Computed values

We ran r²SCAN on ZrRhIrAl [F-43m] and found that its bare conduction-electron plasma energy E_p is 4.19 eV, its lowest plasmon energy is 15.76 eV, its opaque-surface solar absorptance α_sol is 51 %, its fraction of daylight transmitted by a 10-nm-thick film is 35 % and its interband ε_2 averaged over 800–2500 nm is 22. We ran r²SCAN on CoFe2 [P-3m1] and found that its bare conduction-electron plasma energy E_p is 6.18 eV, its lowest plasmon energy is 6.99 eV, its −ε′/ε″ (633 nm) is 0.03, its opaque-surface solar absorptance α_sol is 38 %, its fraction of daylight transmitted by a 10-nm-thick film is 22 % and its spectral extent of optical hyperbolicity is 0.00 eV. When Sc5Se4S [I4/m] is calculated with r²SCAN, the bare conduction-electron plasma energy E_p is 3.78 eV, the lowest unscreened intraband plasma energy over electric-field directions is 2.56 eV, the lowest plasmon energy is 2.30 eV, the optical transparency window width ΔE above the plasmon is 0.00 eV, the −ε′/ε″ (633 nm) is 1.0 and the opaque-surface solar absorptance α_sol is 43 %. When InY2Si [P21/m] is calculated with r²SCAN, the bare conduction-electron plasma energy E_p is 3.23 eV, the lowest unscreened intraband plasma energy over electric-field directions is 1.84 eV, the lowest plasmon energy is 13.46 eV, the opaque-surface solar absorptance α_sol is 54 %, the fraction of daylight transmitted by a 10-nm-thick film is 32 % and the spectral extent of optical hyperbolicity is 0.00 eV. When Au2AgCu2 [P4/mbm] is calculated with r²SCAN, the bare conduction-electron plasma energy E_p is 6.48 eV, the lowest unscreened intraband plasma energy over electric-field directions is 5.78 eV, the −ε′/ε″ (633 nm) is 0.92, the opaque-surface solar absorptance α_sol is 27 %, the fraction of daylight transmitted by a 10-nm-thick film is 34 % and the spectral extent of optical hyperbolicity is 0.00 eV. We ran r²SCAN on ZrHf3Si2 [Fmm2] and found that its bare conduction-electron plasma energy E_p is 3.53 eV, its lowest unscreened intraband plasma energy over electric-field directions is 2.75 eV, its lowest plasmon energy is 18.38 eV, its opaque-surface solar absorptance α_sol is 46 %, its fraction of daylight transmitted by a 10-nm-thick film is 26 % and its spectral extent of optical hyperbolicity is 0.00 eV. We ran r²SCAN on AgCu2CaAs2 [P-3m1] and found that its bare conduction-electron plasma energy E_p is 3.46 eV, its lowest unscreened intraband plasma energy over electric-field directions is 2.09 eV, its lowest plasmon energy is 14.14 eV, its opaque-surface solar absorptance α_sol is 55 %, its fraction of daylight transmitted by a 10-nm-thick film is 40 % and its spectral extent of optical hyperbolicity is 0.41 eV. We ran r²SCAN on BaAu6Sn2 [P4/mmm] and found that its bare conduction-electron plasma energy E_p is 4.70 eV, its lowest unscreened intraband plasma energy over electric-field directions is 4.63 eV, its lowest plasmon energy is 10.54 eV, its −ε′/ε″ (633 nm) is 0.07, its opaque-surface solar absorptance α_sol is 36 % and its fraction of daylight transmitted by a 10-nm-thick film is 19 %. We ran r²SCAN on AgYCa2 [P4mm] and found that its bare conduction-electron plasma energy E_p is 2.90 eV, its lowest unscreened intraband plasma energy over electric-field directions is 2.73 eV, its lowest plasmon energy is 10.12 eV, its −ε′/ε″ (633 nm) is 1.2, its opaque-surface solar absorptance α_sol is 37 % and its fraction of daylight transmitted by a 10-nm-thick film is 51 %. We ran r²SCAN on La2RhZn [P2/m] and found that its bare conduction-electron plasma energy E_p is 3.78 eV, its lowest unscreened intraband plasma energy over electric-field directions is 3.23 eV, its lowest plasmon energy is 11.31 eV, its opaque-surface solar absorptance α_sol is 43 %, its fraction of daylight transmitted by a 10-nm-thick film is 22 % and its spectral extent of optical hyperbolicity is 0.00 eV. When Ni7GeSi2 [I4/mmm] is calculated with r²SCAN, the bare conduction-electron plasma energy E_p is 4.39 eV, the lowest unscreened intraband plasma energy over electric-field directions is 4.18 eV, the lowest plasmon energy is 18.56 eV, the −ε′/ε″ (633 nm) is 0.51, the opaque-surface solar absorptance α_sol is 37 % and the fraction of daylight transmitted by a 10-nm-thick film is 28 %. When Rh7Y4Sb6 [Im-3m] is calculated with r²SCAN, the bare conduction-electron plasma energy E_p is 2.49 eV, the lowest plasmon energy is 15.57 eV, the −ε′/ε″ (633 nm) is 0.00, the opaque-surface solar absorptance α_sol is 48 %, the fraction of daylight transmitted by a 10-nm-thick film is 27 % and the interband ε_2 averaged over 800–2500 nm is 30. When Ta4GeC2S [P-6m2] is calculated with r²SCAN, the bare conduction-electron plasma energy E_p is 4.99 eV, the lowest unscreened intraband plasma energy over electric-field directions is 4.80 eV, the lowest plasmon energy is 22.43 eV, the −ε′/ε″ (633 nm) is 0.39, the opaque-surface solar absorptance α_sol is 39 % and the fraction of daylight transmitted by a 10-nm-thick film is 25 %. When LaYCu2GeSi [P3m1] is calculated with r²SCAN, the bare conduction-electron plasma energy E_p is 2.47 eV, the lowest unscreened intraband plasma energy over electric-field directions is 1.65 eV, the lowest plasmon energy is 14.09 eV, the −ε′/ε″ (633 nm) is 0.25, the opaque-surface solar absorptance α_sol is 50 % and the fraction of daylight transmitted by a 10-nm-thick film is 39 %. When Co5HfSc4 [P4/mmm] is calculated with r²SCAN, the bare conduction-electron plasma energy E_p is 4.30 eV, the lowest unscreened intraband plasma energy over electric-field directions is 4.14 eV, the lowest plasmon energy is 14.03 eV, the opaque-surface solar absorptance α_sol is 50 %, the fraction of daylight transmitted by a 10-nm-thick film is 25 % and the spectral extent of optical hyperbolicity is 0.00 eV. We ran r²SCAN on BaPt4Ge4 [I4/m] and found that its bare conduction-electron plasma energy E_p is 2.64 eV, its lowest unscreened intraband plasma energy over electric-field directions is 2.52 eV, its lowest plasmon energy is 12.90 eV, its opaque-surface solar absorptance α_sol is 51 %, its fraction of daylight transmitted by a 10-nm-thick film is 21 % and its spectral extent of optical hyperbolicity is 0.00 eV. When PtLi2H2 [Immm] is calculated with r²SCAN, the bare conduction-electron plasma energy E_p is 4.42 eV, the lowest unscreened intraband plasma energy over electric-field directions is 0.99 eV, the lowest plasmon energy is 3.73 eV, the optical transparency window width ΔE above the plasmon is 0.00 eV, the −ε′/ε″ (633 nm) is 2.4 and the opaque-surface solar absorptance α_sol is 40 %. When In2PtLi [Fm-3m] is calculated with r²SCAN, the bare conduction-electron plasma energy E_p is 7.24 eV, the lowest plasmon energy is 12.36 eV, the opaque-surface solar absorptance α_sol is 35 %, the fraction of daylight transmitted by a 10-nm-thick film is 32 % and the interband ε_2 averaged over 800–2500 nm is 9.3. When Zn3PtLa3 [Imm2] is calculated with r²SCAN, the bare conduction-electron plasma energy E_p is 2.75 eV, the lowest unscreened intraband plasma energy over electric-field directions is 2.16 eV, the lowest plasmon energy is 12.04 eV, the −ε′/ε″ (633 nm) is 0.54, the opaque-surface solar absorptance α_sol is 36 % and the fraction of daylight transmitted by a 10-nm-thick film is 35 %. When tetradymite-type Hf2PTe2 is calculated with r2SCAN+rVV10, the bare conduction-electron plasma energy E_p is 3.87 eV, the lowest unscreened intraband plasma energy over electric-field directions is 1.76 eV, the lowest plasmon energy is 18.58 eV, the opaque-surface solar absorptance α_sol is 57 %, the fraction of daylight transmitted by a 10-nm-thick film is 39 % and the spectral extent of optical hyperbolicity is 0.45 eV. We ran r²SCAN on Hf4AlAsN2 [P-6m2] and found that its bare conduction-electron plasma energy E_p is 3.36 eV, its lowest unscreened intraband plasma energy over electric-field directions is 2.89 eV, its lowest plasmon energy is 17.55 eV, its opaque-surface solar absorptance α_sol is 44 %, its fraction of daylight transmitted by a 10-nm-thick film is 21 % and its spectral extent of optical hyperbolicity is 0.00 eV. We ran r²SCAN on PtIn7GeO8 [F-43m] and found that its bare conduction-electron plasma energy E_p is 1.51 eV, its lowest plasmon energy is 0.54 eV, its interband threshold energy E_ib is 1.83 eV, its optical transparency window width ΔE above the plasmon is 1.29 eV, its opaque-surface solar absorptance α_sol is 76 % and its fraction of daylight transmitted by a 10-nm-thick film is 57 %. When Sc4IrAg [F-43m] is calculated with r²SCAN, the bare conduction-electron plasma energy E_p is 1.27 eV, the lowest plasmon energy is 11.88 eV, the opaque-surface solar absorptance α_sol is 44 %, the fraction of daylight transmitted by a 10-nm-thick film is 19 % and the interband ε_2 averaged over 800–2500 nm is 32. When Nb2BaAs2 [I4/mmm] is calculated with r²SCAN, the bare conduction-electron plasma energy E_p is 3.60 eV, the lowest unscreened intraband plasma energy over electric-field directions is 1.93 eV, the lowest plasmon energy is 12.40 eV, the opaque-surface solar absorptance α_sol is 56 %, the fraction of daylight transmitted by a 10-nm-thick film is 33 % and the spectral extent of optical hyperbolicity is 0.29 eV.